Computed values

| crystal | space group | theory | result |
|---|---|---|---|
| Ga1 Ir2 Ni6 | P1̄, no. 2 | r²SCAN | distance to the convex hull 58 meV atom⁻¹; atomization energy per atom 5.08 eV per atom; total density of states (TDOS) at E_F 1.03 per eV per atom; Sommerfeld parameter γ from the bare DOS at E_F 21.78 mJ/(mol K²); ρ_calc 12.62 g/cm^3; ΔH_f (incl. SOC) -0.082 eV per atom |
| Ac1 Pt2 Th1 | R3̄m, no. 166 | r²SCAN | distance to the convex hull 0.0 meV atom⁻¹; atomization energy per atom 6.50 eV per atom; total density of states (TDOS) at E_F 0.37 per eV per atom; Sommerfeld parameter γ from the bare DOS at E_F 3.48 mJ/(mol K²); ρ_calc 12.65 g/cm^3; ΔH_f (incl. SOC) -1.261 eV per atom |
| Co1 H4 Yb1 | Cmcm, no. 63 | r²SCAN | distance to the convex hull 0.0 meV atom⁻¹; atomization energy per atom 3.17 eV per atom; total density of states (TDOS) at E_F 0.63 per eV per atom; Sommerfeld parameter γ from the bare DOS at E_F 8.94 mJ/(mol K²); ρ_calc 7.98 g/cm^3; ΔH_f (incl. SOC) -0.499 eV per atom |
| Ag2 Ca1 Ga1 S4 | I4̄2m, no. 121 | r²SCAN | distance to the convex hull 61 meV atom⁻¹; atomization energy per atom 3.71 eV per atom; total density of states (TDOS) at E_F 0.31 per eV per atom; Sommerfeld parameter γ from the bare DOS at E_F 5.84 mJ/(mol K²); ρ_calc 4.51 g/cm^3 |